Computed values

a learned potential, on slabs that it relaxed and DFT didn't gives SrCoSi in P4/nmm, tetragonal a weighted surface energy ⟨γ⟩ from the Wulff construction (slabs optimised with an ML potential, not with DFT) of 0.78 J/m², a relative area of the predominant {hkl} family on the equilibrium crystal shape (ECS), from MLIP-optimized slabs without DFT reoptimization of 50 %, a flatness of the Wulff construction from slabs optimized with a machine-learned interatomic potential and not with DFT of 2.71, an elongation of the Wulff construction from slabs optimized with a machine learning interatomic potential but not with DFT of 1 and a Wulff shape sphericity (MLIP-relaxed slabs, no DFT relaxation) of 0.81.